Simulation summary

We ran r2SCAN on Cu6Sn5 alloyed with Au at 6 of 12 Cu positions and Zn at 5 of 10 Sn positions and found that its (V_compound − V_elements)/V_elements is 2.60 %, its formation enthalpy is -0.107 eV/atom and its energy with respect to the most stable combination of other phases is 0.040 eV/atom.
We ran r2SCAN on Ag3Sn alloyed with Pd at 9 of 18 Ag positions and Bi at 1 of 6 Sn positions (remark: it fails the test of stability) and found that its (V_compound − V_elements)/V_elements is -9.37 %, its formation enthalpy is -0.283 eV/atom and its energy with respect to the most stable combination of other phases is 0.055 eV/atom.
When the PdSn3 phase is calculated with r2SCAN, the (V_compound − V_elements)/V_elements is -5.93 %, the formation enthalpy is -116.0 kJ/mol, the energy with respect to the most stable combination of other phases is 5.6 kJ/mol, the Young's modulus is 82.8 GPa, the bulk elastic modulus is 73 GPa and the G is 32 GPa.
When Ni3Sn4 alloyed with Pd at 2 of 9 Ni positions and Sb at 2 of 12 Sn positions is calculated with r2SCAN, the (V_compound − V_elements)/V_elements is -12.2 %, the formation enthalpy is -0.284 eV/atom and the energy with respect to the most stable combination of other phases is 0.020 eV/atom.
We ran r2SCAN on Bi-doped Au3In2 (Bi on 3/8 In sites) (remark: it fails the test of stability) and found that its (V_compound − V_elements)/V_elements is 1.12 %, its formation enthalpy is -0.114 eV/atom and its energy with respect to the most stable combination of other phases is 0.028 eV/atom.
When Cu5Zn8 with Ag on 5 of 10 Cu sites is calculated with r2SCAN, the (V_compound − V_elements)/V_elements is -2.21 %, the formation enthalpy is -0.0760 eV/atom and the energy with respect to the most stable combination of other phases is 0.0039 eV/atom.
We ran r2SCAN on Ni2In3 alloyed with Co at 4 of 8 Ni positions and Sb at 4 of 12 In positions (remark: it fails the test of stability) and found that its (V_compound − V_elements)/V_elements is -15.7 %, its formation enthalpy is -0.01027 eV/atom and its energy with respect to the most stable combination of other phases is 0.18 eV/atom.
We ran r2SCAN on Bi-doped CoSn3 (Bi on 12/24 Sn sites) (remark: it fails the test of stability) and found that its (V_compound − V_elements)/V_elements is -8.77 %, its formation enthalpy is 0.1030 eV/atom and its energy with respect to the most stable combination of other phases is 0.11 eV/atom.
When Cu3Sn alloyed with Ni at 6 of 30 Cu positions and Al at 2 of 10 Sn positions is calculated with r2SCAN, the (V_compound − V_elements)/V_elements is -9.67 %, the formation enthalpy is -0.0771 eV/atom and the energy with respect to the most stable combination of other phases is 0.056 eV/atom.
We ran r2SCAN on the AuPb3 phase and found that its (V_compound − V_elements)/V_elements is -0.93 %, its formation enthalpy is -24.24 kJ/mol, its energy with respect to the most stable combination of other phases is -0.60 kJ/mol, its Young's modulus is 31.900 GPa, its bulk elastic modulus is 53.4 GPa and its G is 11.4 GPa.
We ran r2SCAN on Ni2In3 with Pt on 3 of 8 Ni sites and Pb on 2 of 12 In sites (remark: it fails the test of stability) and found that its (V_compound − V_elements)/V_elements is -9.62 %, its formation enthalpy is -0.266 eV/atom and its energy with respect to the most stable combination of other phases is 0.095 eV/atom.
We ran r2SCAN on CuAl2 with Au on 2 of 8 Cu sites (remark: it fails the test of stability) and found that its (V_compound − V_elements)/V_elements is 1.32 %, its formation enthalpy is -0.167 eV/atom and its energy with respect to the most stable combination of other phases is 0.075 eV/atom.
When Pt2Ga3 alloyed with Zn at 2 of 8 Pt positions and Al at 6 of 12 Ga positions is calculated with r2SCAN (remark: it fails the test of stability), the (V_compound − V_elements)/V_elements is -1.30 %, the formation enthalpy is -0.636 eV/atom and the energy with respect to the most stable combination of other phases is 0.094 eV/atom.
When Ni3Sn2 alloyed with Au at 6 of 12 Ni positions and Al at 4 of 8 Sn positions is calculated with r2SCAN (remark: it fails the test of stability), the (V_compound − V_elements)/V_elements is -4.69 %, the formation enthalpy is -0.279 eV/atom and the energy with respect to the most stable combination of other phases is 0.089 eV/atom.
When the PdSb phase is calculated with r2SCAN, the (V_compound − V_elements)/V_elements is -11.3 %, the formation enthalpy is -84.2 kJ/mol, the energy with respect to the most stable combination of other phases is -6.6 kJ/mol, the Young's modulus is 92.5 GPa, the bulk elastic modulus is 115 GPa and the G is 34 GPa.
When Cu9In4 with Pt on 7 of 36 Cu sites and Zn on 6 of 16 In sites is calculated with r2SCAN (remark: it fails the test of stability), the (V_compound − V_elements)/V_elements is -6.13 %, the formation enthalpy is -0.1705 eV/atom and the energy with respect to the most stable combination of other phases is 0.0721 eV/atom.
When Pd2Sn with Sb on 1 of 8 Sn sites is calculated with r2SCAN, the (V_compound − V_elements)/V_elements is -12.59 %, the formation enthalpy is -0.5561 eV/atom and the energy with respect to the most stable combination of other phases is 0.0067 eV/atom.
When Pd2In3 with Bi on 4 of 12 In sites is calculated with r2SCAN (remark: it fails the test of stability), the (V_compound − V_elements)/V_elements is -8.81 %, the formation enthalpy is -0.3886 eV/atom and the energy with respect to the most stable combination of other phases is 0.0701 eV/atom.
When the Pt3Sn phase is calculated with r2SCAN, the (V_compound − V_elements)/V_elements is -11.2 %, the formation enthalpy is -164.0 kJ/mol, the energy with respect to the most stable combination of other phases is -34.8 kJ/mol, the Young's modulus is 179 GPa, the bulk elastic modulus is 222 GPa and the G is 66 GPa.
We ran r2SCAN on AgIn2 with Au on 2 of 8 Ag sites and Ga on 2 of 16 In sites and found that its (V_compound − V_elements)/V_elements is -3.85 %, its formation enthalpy is -0.0629 eV/atom and its energy with respect to the most stable combination of other phases is 0.046 eV/atom.
We ran r2SCAN on Sn-doped Cu7In3 (Sn on 2/12 In sites) and found that its (V_compound − V_elements)/V_elements is -9.50 %, its formation enthalpy is -0.0324 eV/atom and its energy with respect to the most stable combination of other phases is 0.0044 eV/atom.
When AgAl with Zn on 1 of 10 Ag sites and Ga on 3 of 10 Al sites is calculated with r2SCAN, the (V_compound − V_elements)/V_elements is -2.57 %, the formation enthalpy is -0.00218 eV/atom and the energy with respect to the most stable combination of other phases is 0.019 eV/atom.
When CoSn alloyed with Ni at 6 of 12 Co positions and Zn at 6 of 12 Sn positions is calculated with r2SCAN (remark: it fails the test of stability), the (V_compound − V_elements)/V_elements is -1.93 %, the formation enthalpy is -0.0822 eV/atom and the energy with respect to the most stable combination of other phases is 0.0823 eV/atom.
We ran r2SCAN on Ni3In with Ga on 1 of 6 In sites and found that its (V_compound − V_elements)/V_elements is -12.40 %, its formation enthalpy is -0.0819 eV/atom and its energy with respect to the most stable combination of other phases is 0.0571 eV/atom.
When Ni3Ga4 alloyed with Cu at 12 of 24 Ni positions and Zn at 16 of 32 Ga positions is calculated with r2SCAN, the (V_compound − V_elements)/V_elements is -7.07 %, the formation enthalpy is -0.237 eV/atom and the energy with respect to the most stable combination of other phases is 0.033 eV/atom.
When Al-doped Au2Bi (Al on 1/8 Bi sites) is calculated with r2SCAN (remark: it fails the test of stability), the (V_compound − V_elements)/V_elements is -8.11 %, the formation enthalpy is 0.0464 eV/atom and the energy with respect to the most stable combination of other phases is 0.090 eV/atom.
When Cu11Sb3 alloyed with Au at 10 of 22 Cu positions and Zn at 3 of 6 Sb positions is calculated with r2SCAN, the (V_compound − V_elements)/V_elements is -4.80 %, the formation enthalpy is -0.0184 eV/atom and the energy with respect to the most stable combination of other phases is 0.066 eV/atom.
We ran r2SCAN on Ni13In9 alloyed with Zn at 6 of 13 Ni positions and Al at 3 of 9 In positions (remark: it fails the test of stability) and found that its (V_compound − V_elements)/V_elements is -7.50 %, its formation enthalpy is -0.177 eV/atom and its energy with respect to the most stable combination of other phases is 0.13 eV/atom.
We ran r2SCAN on Pt-doped Cu9Al4 (Pt on 14/36 Cu sites) (remark: it fails the test of stability) and found that its (V_compound − V_elements)/V_elements is -2.89 %, its formation enthalpy is -0.552 eV/atom and its energy with respect to the most stable combination of other phases is 0.083 eV/atom.
We ran r2SCAN on Ni3In7 with Pt on 2 of 6 Ni sites and Ga on 6 of 14 In sites (remark: it fails the test of stability) and found that its (V_compound − V_elements)/V_elements is -9.35 %, its formation enthalpy is -0.315 eV/atom and its energy with respect to the most stable combination of other phases is 0.081 eV/atom.
When Ni-doped CuBi (Ni on 6/12 Cu sites) is calculated with r2SCAN, the (V_compound − V_elements)/V_elements is -10.9 %, the formation enthalpy is 0.0466 eV/atom and the energy with respect to the most stable combination of other phases is 0.047 eV/atom.
We ran r2SCAN on Au4Al alloyed with Pt at 6 of 16 Au positions and Pb at 2 of 4 Al positions (remark: it fails the test of stability) and found that its (V_compound − V_elements)/V_elements is 0.69 %, its formation enthalpy is -0.1712 eV/atom and its energy with respect to the most stable combination of other phases is 0.1616 eV/atom.